compound; space group; case; method; result
Pt2Pd3Cu; P4/mmm; -; DFT (PBEsol); "electronic DOS in a window of about ±0.2 eV centered on the Fermi energy 1.548 states/eV per atom; shear modulus (VRH average) 66.38 GPa; VRH Young's modulus 181.3 GPa; C11 345.3 GPa; C12 142.8 GPa; C13 199.9 GPa"
WMoP2As2; Cm; (010) biaxial strain, ε = +2.25%; BLYP; electronic DOS in a window of about ±0.2 eV centered on the Fermi energy 0.175 states/eV per atom
Fe7Co; P-6m2; -; hybrid DFT (HSE06); electronic DOS in a window of about ±0.2 eV centered on the Fermi energy 0.777 states/eV per atom
CoNiAl3; Imm2; (100) biaxial strain, ε = +1%; DFT (r2SCAN); "electronic DOS in a window of about ±0.2 eV centered on the Fermi energy 0.593 states/eV per atom; E(ε) − E(0) 2.174 meV/atom; average in-plane stress (tensile positive) 2.807 GPa"
Ba4PdCuZn2; P-6m2; (11-20) surface, 11.2 Å film; r2SCAN+rVV10; electronic DOS in a window of about ±0.2 eV centered on the Fermi energy 0.858 states/eV per atom